Simulation summary

| compound | space group | method | result |
|---|---|---|---|
| Pt2HoSi | Pnma, #62 | r²SCAN | number of 5d electrons per holmium atom in filled states 2.2; Ho 5d-band center vs. EF (occupied states) -3.36 eV; number of 5d electrons per platinum atom in filled states 9.0; Pt 5d-band center vs. EF (occupied states) -3.97 eV; number of 3p electrons per silicon atom in filled states 2.9; Si 3p-band center vs. EF (occupied states) -4.49 eV |
| KBrF | I4/mmm, #139 | r²SCAN+rVV10 | number of 3p electrons per potassium atom in filled states 6.0; mean energy of the filled potassium 3p states measured from the valence band edge -11.56 eV; number of 4p electrons per bromine atom in filled states 5.0; mean energy of the filled bromine 4p states measured from the valence band edge -2.27 eV; number of 2p electrons per fluorine atom in filled states 5.8; mean energy of the filled fluorine 2p states measured from the valence band edge -2.31 eV |
| FrAs2 | C2/m, #12 | r²SCAN+rVV10 | number of 4s electrons per arsenic atom in filled states 1.7; mean energy of the filled arsenic 4s states measured from the valence band edge -10.76 eV; number of 4p electrons per arsenic atom in filled states 3.6; mean energy of the filled arsenic 4p states measured from the valence band edge -3.06 eV |
| Co2TiGa | Fm-3m | r²SCAN | number of 4p electrons per gallium atom in filled states 2.8; Ga 4p-band center vs. EF (occupied states) -3.75 eV |
| Ga2InAgSc4 | R-3m, #166 | r²SCAN | number of 3d electrons per scandium atom in filled states 1.9; Sc 3d-band center vs. EF (occupied states) -1.82 eV; number of 4d electrons per silver atom in filled states 9.7; Ag 4d-band center vs. EF (occupied states) -5.38 eV; number of 5s electrons per indium atom in filled states 1.2; In 5s-band center vs. EF (occupied states) -6.19 eV |
| TlBiSnS3 | P21/m | r²SCAN+rVV10 | number of 6s electrons per thallium atom in filled states 1.9; mean energy of the filled thallium 6s states measured from the valence band edge -4.64 eV; number of 6p electrons per thallium atom in filled states 1.0; number of 6s electrons per bismuth atom in filled states 2.0; mean energy of the filled bismuth 6s states measured from the valence band edge -10.22 eV; number of 6p electrons per bismuth atom in filled states 2.2 |
| Rh6ScSrB4 | Pmmm, #47 | r²SCAN | number of 3d electrons per scandium atom in filled states 1.7; Sc 3d-band center vs. EF (occupied states) -2.30 eV; number of 4d electrons per rhodium atom in filled states 8.2; Rh 4d-band center vs. EF (occupied states) -3.50 eV; number of 2p electrons per boron atom in filled states 2.4; B 2p-band center vs. EF (occupied states) -4.62 eV |
| MnNa2Cl5 | Cmcm, #63 | r²SCAN+U+rVV10 | number of 3d electrons per manganese atom in filled states 5.0; mean energy of the filled manganese 3d states measured from the valence band edge -3.40 eV; number of 3p electrons per chlorine atom in filled states 5.6; mean energy of the filled chlorine 3p states measured from the valence band edge -1.57 eV |
| AlScY2 | Imm2, #44 | r²SCAN | number of 4d electrons per yttrium atom in filled states 2.1; Y 4d-band center vs. EF (occupied states) -1.20 eV; number of 3d electrons per scandium atom in filled states 1.7; Sc 3d-band center vs. EF (occupied states) -0.94 eV; number of 3p electrons per aluminum atom in filled states 2.5; Al 3p-band center vs. EF (occupied states) -1.84 eV |
| ZnRh3La2Si4 | P-4m2, #115 | r²SCAN | number of 5d electrons per lanthanum atom in filled states 2.3; La 5d-band center vs. EF (occupied states) -2.66 eV; number of 4f electrons per lanthanum atom in filled states 0.2; La 4f-band center vs. EF (occupied states) -1.86 eV; number of 4d electrons per rhodium atom in filled states 8.4; Rh 4d-band center vs. EF (occupied states) -2.79 eV |
| SrTeS3 | P212121 | r²SCAN+rVV10 | number of 5s electrons per tellurium atom in filled states 1.8; mean energy of the filled tellurium 5s states measured from the valence band edge -11.74 eV; number of 5p electrons per tellurium atom in filled states 3.1; number of 3p electrons per sulfur atom in filled states 4.8; mean energy of the filled sulfur 3p states measured from the valence band edge -2.34 eV |
| AgAlBrCl3 | P1 | r²SCAN+rVV10 | number of 4d electrons per silver atom in filled states 9.9; mean energy of the filled silver 4d states measured from the valence band edge -1.46 eV; number of 3p electrons per aluminum atom in filled states 1.5; number of 4p electrons per bromine atom in filled states 5.4; mean energy of the filled bromine 4p states measured from the valence band edge -1.84 eV; number of 3p electrons per chlorine atom in filled states 5.5 |
| Al2ZnAu4Cu | R-3m, #166 | r²SCAN | number of 3d electrons per copper atom in filled states 9.8; Cu 3d-band center vs. EF (occupied states) -2.89 eV; number of 5d electrons per gold atom in filled states 9.7; Au 5d-band center vs. EF (occupied states) -5.65 eV; number of 3d electrons per zinc atom in filled states 10; Zn 3d-band center vs. EF (occupied states) -8.21 eV |
| Rb2AgSc3F12 | R-3m | r²SCAN | number of 2p electrons per fluorine atom in filled states 5.6; mean energy of the filled fluorine 2p states measured from the valence band edge -3.80 eV |
| Ga3Ni2Sc2 | C2/m, #12 | r²SCAN | number of 4p electrons per gallium atom in filled states 2.5; Ga 4p-band center vs. EF (occupied states) -3.36 eV |
| Sr2Rh2P | C2/c | r²SCAN | number of 4d electrons per rhodium atom in filled states 8.7; Rh 4d-band center vs. EF (occupied states) -2.34 eV; number of 3p electrons per phosphorus atom in filled states 3.8; P 3p-band center vs. EF (occupied states) -4.33 eV |
| VMgF4 | Cmmm, #65 | r²SCAN+U | number of 3d electrons per vanadium atom in filled states 3.4; mean energy of the filled vanadium 3d states measured from the valence band edge -0.75 eV; number of 2p electrons per fluorine atom in filled states 5.8; mean energy of the filled fluorine 2p states measured from the valence band edge -6.49 eV |
| PdZnSrF6 | P312, #149 | r²SCAN | number of 3d electrons per zinc atom in filled states 10; mean energy of the filled zinc 3d states measured from the valence band edge -3.87 eV; number of 4d electrons per palladium atom in filled states 8.3; mean energy of the filled palladium 4d states measured from the valence band edge -1.53 eV; number of 2p electrons per fluorine atom in filled states 5.7; mean energy of the filled fluorine 2p states measured from the valence band edge -3.60 eV |
| LaY2Mg3Pt3 | Amm2 | r²SCAN | number of 5d electrons per platinum atom in filled states 9.2; Pt 5d-band center vs. EF (occupied states) -3.52 eV |
| ZnAgF3 | R-3, #148 | r²SCAN | number of 4d electrons per silver atom in filled states 10; mean energy of the filled silver 4d states measured from the valence band edge -0.80 eV; number of 3d electrons per zinc atom in filled states 10; mean energy of the filled zinc 3d states measured from the valence band edge -4.10 eV; number of 2p electrons per fluorine atom in filled states 5.8; mean energy of the filled fluorine 2p states measured from the valence band edge -3.93 eV |
| Ni4HfSc2Ge4 | Immm, #71 | r²SCAN | number of 4s electrons per germanium atom in filled states 1.4; Ge 4s-band center vs. EF (occupied states) -9.41 eV; number of 4p electrons per germanium atom in filled states 3.2; Ge 4p-band center vs. EF (occupied states) -3.51 eV |
| Rh2SiSb | Pmc21, #26 | r²SCAN | number of 5p electrons per antimony atom in filled states 3.1; Sb 5p-band center vs. EF (occupied states) -4.29 eV |
| ordered HfGa0.5Al0.5 | P21/m, #11 | r²SCAN | number of 3p electrons per aluminum atom in filled states 2.2; Al 3p-band center vs. EF (occupied states) -3.03 eV |
| HgRbCl2F | P21/m, #11 | r²SCAN+rVV10 | number of 4p electrons per rubidium atom in filled states 6.0; mean energy of the filled rubidium 4p states measured from the valence band edge -8.31 eV; number of 5d electrons per mercury atom in filled states 9.9; mean energy of the filled mercury 5d states measured from the valence band edge -5.13 eV; number of 3p electrons per chlorine atom in filled states 5.6; mean energy of the filled chlorine 3p states measured from the valence band edge -1.53 eV |
| MgSO3 | R-3 | r²SCAN | number of 3p electrons per sulfur atom in filled states 2.1; mean energy of the filled sulfur 3p states measured from the valence band edge -5.36 eV; number of 2p electrons per oxygen atom in filled states 5.1; mean energy of the filled oxygen 2p states measured from the valence band edge -3.81 eV |
| Ga2PtSr2 | C2/m, #12 | r²SCAN | number of 5d electrons per platinum atom in filled states 9.2; Pt 5d-band center vs. EF (occupied states) -3.15 eV; number of 4s electrons per gallium atom in filled states 1.5; Ga 4s-band center vs. EF (occupied states) -6.10 eV; number of 4p electrons per gallium atom in filled states 2.6; Ga 4p-band center vs. EF (occupied states) -1.92 eV |
| RuRbCs2F6 | Fm-3m, #225 | r²SCAN | number of 2p electrons per fluorine atom in filled states 5.7; mean energy of the filled fluorine 2p states measured from the valence band edge -5.16 eV |
| rubidium perbromate | Pnma, #62 | r²SCAN | number of 4p electrons per rubidium atom in filled states 6.0; mean energy of the filled rubidium 4p states measured from the valence band edge -7.40 eV; number of 4p electrons per bromine atom in filled states 1.7; mean energy of the filled bromine 4p states measured from the valence band edge -5.81 eV; number of 2p electrons per oxygen atom in filled states 4.8; mean energy of the filled oxygen 2p states measured from the valence band edge -1.71 eV |
| ZnSiP | Cm | r²SCAN+rVV10 | number of 3d electrons per zinc atom in filled states 10; Zn 3d-band center vs. EF (occupied states) -7.87 eV; number of 3p electrons per silicon atom in filled states 2.7; Si 3p-band center vs. EF (occupied states) -4.78 eV; number of 3p electrons per phosphorus atom in filled states 4.4; P 3p-band center vs. EF (occupied states) -3.84 eV |
| Ac2ZnPtO6 | P21/c | r²SCAN | number of 3d electrons per zinc atom in filled states 9.9; mean energy of the filled zinc 3d states measured from the valence band edge -5.24 eV; number of 5d electrons per platinum atom in filled states 7.6; mean energy of the filled platinum 5d states measured from the valence band edge -3.53 eV; number of 6d electrons per actinium atom in filled states 1.1; mean energy of the filled actinium 6d states measured from the valence band edge -3.31 eV |
| Ta4Pt5Ge5 | I-4 | r²SCAN | number of 5d electrons per tantalum atom in filled states 3.8; mean energy of the filled tantalum 5d states measured from the valence band edge -2.68 eV; number of 5d electrons per platinum atom in filled states 8.7; mean energy of the filled platinum 5d states measured from the valence band edge -4.32 eV; number of 4s electrons per germanium atom in filled states 1.5; mean energy of the filled germanium 4s states measured from the valence band edge -8.53 eV |
| YbRaSi4N7 | P63mc, #186 | r²SCAN | number of 2p electrons per nitrogen atom in filled states 4.5; mean energy of the filled nitrogen 2p states measured from the valence band edge -3.19 eV |